First-principles data

Crystal & Space group & Functional & Result \\
\hline
Cu4Si & I4/m & optB88-vdW & volume of the conventional unit cell (Z = 2) 121.1 Å³ \\
lanthanum iron phosphide (LaFe4P2) & No. 136 & r²SCAN & volume of the conventional unit cell 209.0 Å³; number of atoms in the cell 14 \\
indium scandium aluminum nitride (InScAl2N4) & No. 111 & PET-OMat-S (machine-learned potential) & volume of the conventional unit cell 102.7 Å³; number of atoms in the cell 8 \\
BaZrP2 & Pmmn & r²SCAN & volume of the conventional unit cell 226.1 Å³; number of atoms in the cell 8 \\
Cu2HfSe2Te & No. 12 & r²SCAN & volume of the conventional unit cell 555.2 Å³; number of atoms in the cell 24 \\
Ca2In intermetallic & No. 189 & GGA-PBEsol & volume of the conventional unit cell 286.2 Å³; number of atoms in the cell 9 \\
W8NbMo intermetallic & No. 2 & vdW-DF2 & volume of the conventional unit cell (10 atoms) 171.7 Å³; volume per atom 17.17 Å³ \\
Ag2AuSbTe4 & No. 121 & r²SCAN & volume of the conventional unit cell 523.7 Å³; number of formula units Z 2 \\